## Al4Sb3P (P-43m)
optB88-vdW results
unit cell volume (8 atoms): 220.6 Å³
volume per atom: 27.58 Å³

## Mg2Pd4Ga3 (C2/m)
r2SCAN results
unit cell volume (18 atoms): 280.6 Å³

## Ge3TeSe2 (P3m1)
r2SCAN+rVV10 results
unit cell volume (Z = 1): 145.6 Å³

## Cd4S3Se (C2/m)
SevenNet-0 (machine-learned potential) results
unit cell volume: 345.6 Å³
number of formula units Z: 2

## MgCdGe2As4 (P1)
r2SCAN results
unit cell volume: 598.4 Å³
number of formula units Z: 3

## Sr3Si2O7 (I4/mmm)
r2SCAN results
unit cell volume: 265.7 Å³
number of formula units Z: 2

## MgTiN2 (R-3m)
r2SCAN results
unit cell volume (hexagonal axes): 117.2 Å³
number of formula units Z: 3
volume per atom: 9.770 Å³

## V3Cu3B (Fd-3m)
PBE results
unit cell volume: 1365 Å³
number of atoms in the cell: 112

## MgTiCl6 (P-31m)
r2SCAN+rVV10 results
unit cell volume (8 atoms): 198.0 Å³

## hexagonal VB2
r2SCAN results
unit cell volume (3 atoms): 23.37 Å³
volume per atom: 7.790 Å³

## Mg3WP4 (P-6m2)
r2SCAN+rVV10 results
unit cell volume: 137.3 Å³
number of atoms in the cell: 8

## Ca4Hg3Cd (R-3m)
r2SCAN results
unit cell volume (hexagonal axes): 642.2 Å³
number of formula units Z: 3

## MgCrVO4 (Imma)
HSE06 results
unit cell volume: 292.9 Å³
number of formula units Z: 4

## RbK2MnF5 (P4/mbm)
PBE+U results
unit cell volume: 346.7 Å³
number of atoms in the cell: 18

## Ga4Al2N5Sb (P3m1)
PBE results
unit cell volume: 170.2 Å³
number of formula units Z: 1

## RbSiH3 (P21/m)
HSE06 results
unit cell volume: 187.9 Å³
number of formula units Z: 2
volume per atom: 18.79 Å³